Simulation summary

monoclinic calcium palladium gold nitride Ca6Pd2AuN (No. 14) by r2SCAN meta-GGA → energy above the hull (EAH) 81 meV per atom, cohesion energy 3.56 eV per atom, DOS(EF) 0.44 per eV per atom, Sommerfeld constant without mass enhancement 10.5 mJ/(mol K²), density 4.42 g/cm³, heat of formation with spin-orbit effects included -0.670 eV per atom
YAsSe (Pnma) by r2SCAN meta-GGA → energy above the hull (EAH) 0.0 meV per atom, cohesion energy 4.83 eV per atom, DOS(EF) 0.005 per eV per atom, Sommerfeld constant without mass enhancement 0.033 mJ/(mol K²), density 5.98 g/cm³
tetragonal MgCr3Pd12 intermetallic (No. 123) by r2SCAN meta-GGA → energy above the hull (EAH) 0.0 meV per atom, cohesion energy 4.07 eV per atom, DOS(EF) 1.21 per eV per atom, Sommerfeld constant without mass enhancement 45.8 mJ/(mol K²), density 10.18 g/cm³
monoclinic Y2PtGa3 intermetallic (No. 8) by r2SCAN meta-GGA → energy above the hull (EAH) 26 meV per atom, cohesion energy 4.70 eV per atom, DOS(EF) 0.39 per eV per atom, Sommerfeld constant without mass enhancement 5.46 mJ/(mol K²), density 8.12 g/cm³, heat of formation with spin-orbit effects included -0.958 eV per atom
tetragonal yttrium rhodium silicide YRh2Si2 (No. 129) by r2SCAN meta-GGA → energy above the hull (EAH) 67 meV per atom, cohesion energy 5.99 eV per atom, DOS(EF) 0.53 per eV per atom, Sommerfeld constant without mass enhancement 6.25 mJ/(mol K²), density 7.11 g/cm³
tetragonal calcium ruthenium oxide Ca2RuO4 (No. 139) by r2SCAN meta-GGA → energy above the hull (EAH) 75 meV per atom, cohesion energy 5.44 eV per atom, DOS(EF) 0.24 per eV per atom, Sommerfeld constant without mass enhancement 3.92 mJ/(mol K²), density 4.62 g/cm³
La3Os (Pnma) by r2SCAN meta-GGA → energy above the hull (EAH) 22 meV per atom, cohesion energy 5.14 eV per atom, DOS(EF) 1.11 per eV per atom, Sommerfeld constant without mass enhancement 10.48 mJ/(mol K²), density 8.03 g/cm³, heat of formation with spin-orbit effects included -0.152 eV per atom
rhombohedral Y8SiTe3S3 (No. 166) by r²SCAN+rVV10 → energy above the hull (EAH) 51 meV per atom, cohesion energy 5.44 eV per atom, DOS(EF) 0.40 per eV per atom, Sommerfeld constant without mass enhancement 14.2 mJ/(mol K²), density 5.16 g/cm³, heat of formation with spin-orbit effects included -1.680 eV per atom
Zr3NiIrPtAl3 (P-6) by r2SCAN meta-GGA → energy above the hull (EAH) 1 meV per atom, cohesion energy 5.99 eV per atom, DOS(EF) 0.38 per eV per atom, Sommerfeld constant without mass enhancement 8.01 mJ/(mol K²), density 8.70 g/cm³, heat of formation with spin-orbit effects included -0.952 eV per atom
monoclinic Zr2Ni2Zn3 intermetallic (No. 12) by r2SCAN meta-GGA → energy above the hull (EAH) 0.0 meV per atom, cohesion energy 4.00 eV per atom, DOS(EF) 0.58 per eV per atom, Sommerfeld constant without mass enhancement 9.52 mJ/(mol K²), density 7.75 g/cm³
monoclinic ordered Ba1.5Sr0.5LaTe3 (No. 12) by r²SCAN+rVV10 → energy above the hull (EAH) 28 meV per atom, cohesion energy 4.66 eV per atom, DOS(EF) 0.40 per eV per atom, Sommerfeld constant without mass enhancement 5.58 mJ/(mol K²), density 5.58 g/cm³, heat of formation with spin-orbit effects included -1.976 eV per atom
La3AuN (Pnma) by r²SCAN+rVV10 → energy above the hull (EAH) 0.0 meV per atom, cohesion energy 5.30 eV per atom, DOS(EF) 0.56 per eV per atom, Sommerfeld constant without mass enhancement 6.55 mJ/(mol K²), density 8.23 g/cm³, heat of formation with spin-orbit effects included -1.061 eV per atom
rhombohedral ordered HgTe0.8S0.2 (No. 160) by r²SCAN+rVV10 → energy above the hull (EAH) 34 meV per atom, cohesion energy 1.82 eV per atom, DOS(EF) 0.02 per eV per atom, Sommerfeld constant without mass enhancement 0.12 mJ/(mol K²), density 7.82 g/cm³, heat of formation with spin-orbit effects included -0.160 eV per atom
hexagonal lanthanum lead carbide La5Pb3C (No. 193) by r2SCAN meta-GGA → energy above the hull (EAH) 37 meV per atom, cohesion energy 4.67 eV per atom, DOS(EF) 0.74 per eV per atom, Sommerfeld constant without mass enhancement 15.66 mJ/(mol K²), density 7.86 g/cm³, heat of formation with spin-orbit effects included -0.724 eV per atom
cubic Sc2PtCu intermetallic (No. 225) by r2SCAN meta-GGA → energy above the hull (EAH) 0.0 meV per atom, cohesion energy 5.25 eV per atom, DOS(EF) 0.59 per eV per atom, Sommerfeld constant without mass enhancement 5.60 mJ/(mol K²), density 8.36 g/cm³, heat of formation with spin-orbit effects included -0.835 eV per atom
AuInSn (P42/mmc) by r2SCAN meta-GGA → energy above the hull (EAH) 19 meV per atom, cohesion energy 3.21 eV per atom, DOS(EF) 0.34 per eV per atom, Sommerfeld constant without mass enhancement 2.43 mJ/(mol K²), density 9.74 g/cm³, heat of formation with spin-orbit effects included -0.202 eV per atom